DFT results

r²SCAN+U predicts that kotoite-type Ni3B2O6 (at 600 K) has a 50% thermal conductivity accumulation frequency at 100 nm grain size of 103 cm^-1 and a 90% thermal conductivity accumulation frequency at 100 nm grain size of 250 cm^-1. r²SCAN+rVV10 predicts that SnGa4Ba4Se12 (P-421c) (at 600 K) has a 50% thermal conductivity accumulation frequency at 100 nm grain size of 30 cm^-1 and a 90% thermal conductivity accumulation frequency at 100 nm grain size of 75 cm^-1. r2SCAN meta-GGA predicts that Bi7O5F11 (C2) (at 300 K) has a 50% thermal conductivity accumulation frequency at 100 nm grain size of 34 cm^-1 and a 90% thermal conductivity accumulation frequency at 100 nm grain size of 233 cm^-1. r²SCAN+rVV10 predicts that CuHg2AlSe4 (I-4) (at 300 K) has a 50% thermal conductivity accumulation frequency at 100 nm grain size of 32 cm^-1 and a 90% thermal conductivity accumulation frequency at 100 nm grain size of 93 cm^-1. r2SCAN meta-GGA gives SnSc3K3S8 (R-3m) (at 600 K) a 50% thermal conductivity accumulation frequency at 100 nm grain size of 59 cm^-1 and a 90% thermal conductivity accumulation frequency at 100 nm grain size of 243 cm^-1. r²SCAN+U gives Y3MnO6 (Cmc21) (at 600 K) a 50% thermal conductivity accumulation frequency at 100 nm grain size of 68 cm^-1 and a 90% thermal conductivity accumulation frequency at 100 nm grain size of 350 cm^-1. r2SCAN meta-GGA predicts that SbO5As (P212121) (at 600 K) has a 50% thermal conductivity accumulation frequency at 100 nm grain size of 62 cm^-1 and a 90% thermal conductivity accumulation frequency at 100 nm grain size of 170 cm^-1. r²SCAN+rVV10 predicts that Sc2Te3 (P-31c) (at 300 K) has a 50% thermal conductivity accumulation frequency at 100 nm grain size of 45 cm^-1 and a 90% thermal conductivity accumulation frequency at 100 nm grain size of 98 cm^-1. r²SCAN+rVV10 predicts that SnZnSbAs (I212121) (at 300 K) has a 50% thermal conductivity accumulation frequency at 100 nm grain size of 51 cm^-1 and a 90% thermal conductivity accumulation frequency at 100 nm grain size of 106 cm^-1. r2SCAN meta-GGA predicts that LaAgO3 (Pbcm) (at 600 K) has a 50% thermal conductivity accumulation frequency at 100 nm grain size of 66 cm^-1 and a 90% thermal conductivity accumulation frequency at 100 nm grain size of 192 cm^-1. r²SCAN+rVV10 gives BaTeS3 (Pnma) (at 300 K) a 50% thermal conductivity accumulation frequency at 100 nm grain size of 39 cm^-1 and a 90% thermal conductivity accumulation frequency at 100 nm grain size of 214 cm^-1. r2SCAN meta-GGA predicts that Ru2Gd5O12 (C2/m) (at 300 K) has a 50% thermal conductivity accumulation frequency at 100 nm grain size of 79 cm^-1 and a 90% thermal conductivity accumulation frequency at 100 nm grain size of 271 cm^-1. r²SCAN+U predicts that VTaMg2O6 (R3) (at 300 K) has a 50% thermal conductivity accumulation frequency at 100 nm grain size of 85 cm^-1 and a 90% thermal conductivity accumulation frequency at 100 nm grain size of 286 cm^-1. r²SCAN+U predicts that spinel Mn2CoO4 (at 600 K) has a 50% thermal conductivity accumulation frequency at 100 nm grain size of 92 cm^-1 and a 90% thermal conductivity accumulation frequency at 100 nm grain size of 336 cm^-1. r2SCAN meta-GGA gives Ba2Pt3O8 (R-3m) (at 300 K) a 50% thermal conductivity accumulation frequency at 100 nm grain size of 78 cm^-1 and a 90% thermal conductivity accumulation frequency at 100 nm grain size of 222 cm^-1. r²SCAN+U predicts that Sn2FeCaO6 (P42/nmc) (at 600 K) has a 50% thermal conductivity accumulation frequency at 100 nm grain size of 77 cm^-1 and a 90% thermal conductivity accumulation frequency at 100 nm grain size of 508 cm^-1. r2SCAN meta-GGA predicts that ScZn2BiO6 (R3) (at 300 K) has a 50% thermal conductivity accumulation frequency at 100 nm grain size of 60 cm^-1 and a 90% thermal conductivity accumulation frequency at 100 nm grain size of 239 cm^-1. r2SCAN meta-GGA predicts that Y3C4 (P4/mnc) (at 600 K) has a 50% thermal conductivity accumulation frequency at 100 nm grain size of 66 cm^-1 and a 90% thermal conductivity accumulation frequency at 100 nm grain size of 197 cm^-1. r²SCAN+U predicts that AlCrW2O8 (P2/c) (at 600 K) has a 50% thermal conductivity accumulation frequency at 100 nm grain size of 83 cm^-1 and a 90% thermal conductivity accumulation frequency at 100 nm grain size of 306 cm^-1. r²SCAN+rVV10 predicts that WMo3Se4S4 (P3m1) (at 300 K) has a 50% thermal conductivity accumulation frequency at 100 nm grain size of 106 cm^-1 and a 90% thermal conductivity accumulation frequency at 100 nm grain size of 169 cm^-1. r²SCAN+U predicts that CoCaP4O12 (C2/c) (at 300 K) has a 50% thermal conductivity accumulation frequency at 100 nm grain size of 63 cm^-1. r2SCAN meta-GGA gives Al3AcSrO7 (Cmm2) (at 300 K) a 50% thermal conductivity accumulation frequency at 100 nm grain size of 62 cm^-1 and a 90% thermal conductivity accumulation frequency at 100 nm grain size of 379 cm^-1. r²SCAN+U predicts that Ca3ZnMnO6 (R-3c) (at 600 K) has a 50% thermal conductivity accumulation frequency at 100 nm grain size of 90 cm^-1 and a 90% thermal conductivity accumulation frequency at 100 nm grain size of 401 cm^-1. r2SCAN meta-GGA gives WMg3N3 (Cmcm) (at 600 K) a 50% thermal conductivity accumulation frequency at 100 nm grain size of 88 cm^-1 and a 90% thermal conductivity accumulation frequency at 100 nm grain size of 342 cm^-1.